First-principles data

r2SCAN meta-GGA gives Ru4Ta3O14 (P42/mnm) a volume of the conventional unit cell of 465.4 Å³, a number of atoms in the cell of 42 and a volume per atom of 11.08 Å³. r2SCAN meta-GGA gives BaY2WTe6 (P21/m) a volume of the conventional unit cell (Z = 6) of 2123 Å³. DFT-LDA gives rhombohedral MoSeTe (R3m, rhombohedral) a volume of the conventional unit cell (hexagonal axes) of 197.4 Å³, a number of atoms in the cell of 9 and a volume per atom of 21.93 Å³. HSE06 hybrid DFT gives hexagonal ordered Rb0.5K0.5ScS2 (P-6m2, hexagonal) a volume of the conventional unit cell of 189.4 Å³, a number of atoms in the cell of 8 and a volume per atom of 23.67 Å³.